Calculated properties

r²SCAN+rVV10 predicts that (As4S6)(S8)3 (R3) has a unit cell volume (hexagonal axes) of 2823 Å³ and a number of formula units Z of 3.